Computed values

Task: estimate the r2SCAN result for hexagonal intermetallic La3Mg2Ag3 (P63/mcm, no. 193).
Answer: magnitude of CQ(Mg) 0.415 MHz, highest-frequency Mg NQR line 0.124 MHz, main component Vzz of the EFG tensor at Ag 8.72 ×10²¹ V/m² and quadrupole asymmetry parameter for silver 0.31

Q: What does PBEsol+D3(BJ) give for orthorhombic intermetallic LaCu4In (Cmmm, no. 65)?
A: The N(E) within ~0.2 eV of EF is 0.539 states/eV per atom.

Q: What does r2SCAN give for a (011) slab of orthorhombic gadolinium yttrium oxide (Gd5Y3O12) (I212121, no. 24) (top layer GdO3, then GdY, GdO3 and O and, on the other side, top layer O, then GdO)?
A: The averaged surface energy E_surf is 1.27 J/m^2, the energy of occupied surface states above the valence band maximum is 0.27 eV, the energy of the lowest unoccupied surface state below the CBM is 0.57 eV and the mean direction-averaged surface stress (tensile positive) is 0.3 N/m.

Task: estimate the r²SCAN+U result for hexagonal manganese tin oxide (Mn3SnO8) (P63mc, no. 186) (at 600 kelvin).
Answer: heat-carrier mean free path (median) 58 nm, median group velocity of heat-carrying phonons 3.5 km s⁻¹ and median phonon lifetime (heat-carrying modes) 17 ps

Task: estimate the r²SCAN with HSE06 band edges result for an O vacancy (V_O) in tetragonal sodium mercury oxide (Na2HgO2) (I4/mmm, no. 139) (Δμ at the growth limit of lowest defect ΔHf) (remark: further charges may be stable).
Answer: defect formation energy E^f for a mid-gap Fermi level 0.34 eV

Task: estimate the r2SCAN result for GaF3 (Im-3).
Answer: main component Vzz of the EFG tensor at Ga -0.078 ×10²¹ V/m², quadrupole asymmetry parameter for gallium 0.00, magnitude of CQ(Ga) 0.324 MHz, highest-frequency Ga NQR line 0.162 MHz, main component Vzz of the EFG tensor at F 15.3 ×10²¹ V/m² and quadrupole asymmetry parameter for fluorine 0.14

Q: What does r²SCAN+rVV10 give for tetragonal intermetallic RuInGa2 (P42/mnm, no. 136)?
A: The bulk modulus B0 is 113 GPa.

Task: estimate the r2SCAN result for TaNbW4Mo2 (P-4m2).
Answer: spectral reflectance R(λ) at 450 nm 53 %, spectral reflectance R(λ) at 550 nm 53 %, spectral reflectance R(λ) at 633 nm 58 % and spectral reflectance R(λ) at 650 nm 60 %

Task: estimate the r2SCAN result for cubic Ag3Sn2Si3P6 (I-43m, no. 217) (at 600 kelvin).
Answer: cubic-to-harmonic force ratio in percent at classical thermal displacements 24, percentage contribution of four-phonon processes to the scattering of heat-carrying phonons 19 and percentage contribution of tunneling to thermal conductivity 37

Task: estimate the r2SCAN result for orthorhombic strontium manganese zirconium sulfide (Sr2MnZrS5) (Cmc21, no. 36).
Answer: average on-site plus induced spin moment μs per Mn 4.91 μB

Q: What does r2SCAN give for orthorhombic potassium palladium platinum oxide (K2PdPtO4) (Amm2, no. 38)?
A: The ΔEf is -1.0 eV per atom.

Task: estimate the PBEsol result for RuPt (P4/mmm) (+4.5% shear strain between [100] and [001]) (remark: without LO-TO splitting).
Answer: ω_max(Γ) 225 cm⁻¹

Q: What does r²SCAN+U give for triclinic CuTeF6 (P-1, no. 2)?
A: The average Bader charge of Cu is 1.48 e, the average Bader charge of Te is 2.81 e and the average Bader charge of F is -0.72 e.

Q: What does r2SCAN give for monoclinic intermetallic La3Zn4Ga2 (C2/m, no. 12)?
A: The atomic volume is 23 Å³ per atom.

Task: estimate the r2SCAN result for hexagonal intermetallic LaPt4Zn6 (P-6m2, no. 187).
Answer: unscreened intraband plasma energy 4.11 eV, lowest of the three principal unscreened plasma energies 3.01 eV, lowest plasmon energy 8.36 eV, −ε1/ε2 at 633 nm 0.68, absorptance averaged over the solar spectrum in the opaque limit 29 % and VLT (10 nm film) 26 %

Q: What does SevenNet-l3i5 (machine-learned potential) give for tetragonal hafnium molybdenum silicide (Hf4MoSi3) (I4/mcm, no. 140)?
A: The lowest ω_opt(Γ) (< 0 if imaginary) is 70.44 cm⁻¹.

Q: What does r2SCAN give for orthorhombic strontium vanadium oxide (SrV2O6) (Pnma, no. 62)?
A: The E above hull is 0.0 meV/atom, the cohesion energy is 5.95 eV per atom and the calculated density is 4.22 g/cm^3.

Q: What does r²SCAN+U give for Ca2BiNiO6 (P21/m)?
A: The DOS(EF) is 0.12 per eV per atom.

Q: What does rVV10 give for TaNbTe4 (P3m1) (2 + 2 superlattice)?
A: The N(E) within ~0.4 eV of EF is 0.787 states/eV per atom, the modulus of rigidity (Hill average) is 21.64 GPa, the aggregate Young's modulus Y (VRH) is 54.69 GPa and the ν_VRH is 0.264.

Q: What does DD-RSH-CAM give for monoclinic C2F6Te (P21/m, no. 11)?
A: The calculated band gap Eg is 5.4 eV.

Q: What does r2SCAN give for orthorhombic intermetallic Hf4AuGa3 (Pmm2, no. 25)?
A: The Fermi-level density of states g(EF) in the presence of SOC is 0.65 per eV per atom.

Task: estimate the HSE06 result for F substituting for Se (F_Se) in orthorhombic BaLaAuSeS2 (Cmcm, no. 63).
Answer: (+1/-1) defect level above the top of the valence band 1.50 eV and (+1/-1) defect level below the bottom of the conduction band 0.93 eV

Q: What does PBEsol+U give for monoclinic technetium chloride (TcCl3) (C2/m, no. 12)?
A: The highest infrared-active longitudinal optical mode frequency is 351 cm⁻¹.

Task: estimate the r2SCAN result for monoclinic strontium bismuth oxide (Sr4BiO7) (P21, no. 4).
Answer: effective density of states in the valence band at 300 K 2.8e+20 cm⁻³, valence-band separation Ev1 − Ev2 within the VBM spin channel 0.00 eV and absolute energy difference between the majority- and minority-spin VBMs 0.05 eV

Q: What does PBEsol give for tetragonal CaGaSiN (P4/nmm, no. 129)?
A: The N(E) within ~0.2 eV of EF is 0.181 states/eV per atom.

Q: What does HSE06 give for tetragonal lead mercury zinc telluride (PbHg2ZnTe4) (I-4, no. 82)?
A: The ΔEf is -0.3 eV per atom.

Q: What does r²SCAN+rVV10 give for a (10-14) slab of rhombohedral tin arsenide (Sn4As3) (R-3m, no. 166) (top layer Sn, then As)?
A: The outward relaxation of surface Sn atoms relative to the slab center is -0.34 angstrom.

Q: What does Meep, on PBEsol with the gap of HSE06 give for tetragonal perovskite PbTiO3 (gap: HSE06, wavelength: 248, period: 100, width: 30, height: 150)?
A: The 248 nm extinction ratio as a wire-grid polarizer is 24.5 dB and the wire-grid polarizer transmittance at 248 nm is 26 %.

Task: estimate the r²SCAN+rVV10 result for rhombohedral intermetallic Ca2NiCu (R3m, no. 160).
Answer: atomic volume 25 Å³ per atom

Q: What does r2SCAN give for hexagonal calcium silver silicide (CaAgSi) (P-6m2, no. 187)?
A: The PDOS(EF) of calcium 3d orbitals per eV per atom of Ca is 0.11, the PDOS(EF) of silver 4d orbitals per eV per atom of Ag is 0.035 and the PDOS(EF) of silicon 3p orbitals per eV per atom of Si is 0.24.

Task: estimate the r2SCAN result for orthorhombic intermetallic Mg3IrCu (Cmcm, no. 63).
Answer: atomic volume 16 Å³ per atom

Q: What does r2SCAN give for triclinic Cd3(BO3)2 (P-1, no. 2)?
A: The bulk modulus divided by modulus of rigidity is 3.51, the compressional wave velocity is 5.21 km s⁻¹, the speed of sound (transverse waves) is 2.37 km s⁻¹, the average speed of sound is 2.67 km s⁻¹, the Debye temperature is 345 K and the minimum phonon thermal conductivity is 1.0 W/(m·K).